Simulation summary

crystal	space group	system	theory	static SCPH frequency of the lowest zone-center optical mode at room temperature using an MLIP [cm^-1]
hexagonal LiZnSb	#186	temperature: 300	PET-OMAD, anharmonic (SCPH), static frequency at 300 K (on a structure that the potential relaxed and DFT didn't)	59
cubic BaSc2F8	#225	temperature: 300	PET-OMAD, anharmonic (SCPH), static frequency at 300 K, on a structure that the potential relaxed and DFT didn't	-9
trigonal SrAlSiH	#156	temperature: 300	PET-OMAD, anharmonic (SCPH), static frequency at 300 K, on a structure that the potential relaxed and DFT didn't	152
hexagonal CsGeI3	#194	temperature: 300	PET-OMAD, anharmonic (SCPH), static frequency at 300 K (on a structure that the potential relaxed and DFT didn't)	17
tetragonal CsAl2OF5	#119	temperature: 300	PET-MAD, anharmonic (SCPH), static frequency at 300 K, on a structure that the potential relaxed and DFT didn't	70
LiPrCl4	P-6	temperature: 300	PET-OMat, anharmonic (SCPH), static frequency at 300 K, on a structure that the potential relaxed and DFT didn't	-49
orthorhombic SrSnO3	#74	temperature: 300	PET-OMAD, anharmonic (SCPH), static frequency at 300 K (on a structure that the potential relaxed and DFT didn't)	72
Rb2NaYSb2	P-4m2	temperature: 300	PET-MAD, anharmonic (SCPH), static frequency at 300 K, on a structure that the potential relaxed and DFT didn't	54